Calculated properties

1. A15 Cr3Ga (space group Pm-3n): GGA-PBE total magnetic moment 0.00 μB per formula unit
2. GaMnRuTa (space group F4̄3m, #216): OFR2 (remark: other calculations of this phase find no net moment) total magnetization per formula unit 0.92 μB
3. CoMoNi₃ (space group Cm, #8): GGA-PBEsol total magnetization per formula unit 0.85 μB
4. Ca12CoMn3Zr16O48 (space group P1): r²SCAN (remark: the magnetic order is undecided) net magnetic moment 8.0 μB/formula unit
5. AlFe₆GaGe₄ (space group Immm, #71): r²SCAN (remark: another spin order may be lower) total magnetic moment 11.99 μB per formula unit
6. PdBi2 (space group Cmce): r²SCAN magnetic moment 0.00 μB/formula unit
7. CCaNi (space group P4₂/mmc, #131): r²SCAN magnetic moment 0.00 μB/formula unit
8. Sc2NiS (space group R-3m): r²SCAN total magnetization per formula unit 0.00 μB
9. F₅MnZn (space group C2/c, #15): r²SCAN+U magnetic moment 0.00 μB per formula unit
10. BaMnO₄Sr (space group Pna2₁, #33): PBE+U (remark: another spin order may be lower) total magnetization per formula unit 3.00 μB
11. BiFeO₆Sr₂ (space group P4/mmm, #123): LDA+U (remark: another spin order may be lower) total moment μ_tot 4.67 μB per formula unit
12. CY₂ electride: DFT-LDA total magnetic moment 0.00 μB/formula unit
13. Ag₃AsS₃ (space group R3c, #161): r²SCAN magnetic moment 0.00 μB per formula unit
14. HfVSi2O7 (space group C2): rSCAN (remark: other calculations of this phase find no net moment) total magnetization per formula unit 3.00 μB
15. VSe2 (space group P-3m1): PBE+D3(BJ) (remark: not the ground state; doubtful) magnetic moment 0.51 μB per formula unit
16. Rh2Ni (space group C2/m): GGA-PBEsol (remark: another spin order may be lower) magnetic moment 0.95 μB/formula unit